r²SCAN+rVV10 predicts that Fm-3m SrO(100) on I-42d CuGaS2(110) has an interfacial work of separation of 0.800 J/m^2, a closest atomic contact across the interface of 1.90 Å and an interface dipole Δ of -3.14 eV.